DFT results

Calculations on RuBi6O12 in R-3 with HSE06 yield a largest spin moment on one atom of 1.710 μB.
With PBEsol, we obtain for orthorhombic Ag3 Al4 Cu1 La2 in C222 a density of states within about 0.4 eV of the Fermi level of 0.622 states/eV per atom.
With r²SCAN+rVV10, we obtain for tetragonal La1 Te2 in P4/nmm an interband ε2 (0.5 eV) of 3.0, an interband ε2 (0.75 eV) of 1.1, an interband ε2 (1 eV) of 0.97, an interband ε2 (1.25 eV) of 1.1, an interband ε2 (1.5 eV) of 1.6 and an interband ε2 (2 eV) of 3.7.
With r²SCAN, we obtain for trigonal Au1 In2 Ni1 in P-3m1 a states at the Fermi level of 0.40 per eV per atom.